DFT results

1. NaLa2WO6 in P21/c: r2SCAN+U mean Bader basin volume (Na) 7.3 Å³, mean Bader basin volume (La) 18.4 Å³, mean Bader basin volume (W) 9.4 Å³, mean Bader basin volume (O) 13.9 Å³
2. triclinic BaBiCoO4 in P-1: r2SCAN+U mean Bader basin volume (Ba) 26.4 Å³, mean Bader basin volume (Bi) 25.7 Å³, mean Bader basin volume (Co) 9.1 Å³, mean Bader basin volume (O) 16.6 Å³
3. hexagonal Ca2CuAl3 in P6_3/mmc: r²SCAN mean Bader basin volume (Ca) 14.2 Å³, mean Bader basin volume (Cu) 23.5 Å³, mean Bader basin volume (Al) 22.6 Å³
4. monoclinic CsLiSi2O5 in P2_1: r²SCAN mean Bader basin volume (Cs) 32.6 Å³, mean Bader basin volume (Li) 3.2 Å³, mean Bader basin volume (Si) 2.8 Å³, mean Bader basin volume (O) 17.4 Å³
5. rhombohedral Sr4AgF10 in R-3m: r²SCAN mean Bader basin volume (Ag) 14.8 Å³, mean Bader basin volume (Sr) 16.4 Å³, mean Bader basin volume (F) 15.1 Å³
6. tetragonal Sr5In4Ga in P4/mmm: r²SCAN mean Bader basin volume (Sr) 21.7 Å³, mean Bader basin volume (In) 44.3 Å³, mean Bader basin volume (Ga) 39.4 Å³
7. tetragonal V4Cr3Pt in P4/mmm: r²SCAN mean Bader basin volume (V) 10.9 Å³, mean Bader basin volume (Cr) 13.4 Å³, mean Bader basin volume (Pt) 21.9 Å³
8. Sr3Ca in P4/mmm: r²SCAN mean Bader basin volume (Sr) 48.1 Å³, mean Bader basin volume (Ca) 68.3 Å³
9. orthorhombic Ti6Fe5 in Immm: r²SCAN mean Bader basin volume (Ti) 10.4 Å³, mean Bader basin volume (Fe) 17.3 Å³
10. BaYbZn2Sn2 in P-3m1: r²SCAN mean Bader basin volume (Ba) 30.6 Å³, mean Bader basin volume (Yb) 17.1 Å³, mean Bader basin volume (Zn) 20.9 Å³, mean Bader basin volume (Sn) 36.2 Å³
11. cubic CaYIr4 in F-43m: r²SCAN mean Bader basin volume (Ca) 11.9 Å³, mean Bader basin volume (Y) 14.2 Å³, mean Bader basin volume (Ir) 20.2 Å³
12. bct Sn in I4/mmm: r²SCAN mean Bader basin volume (Sn) 27.2 Å³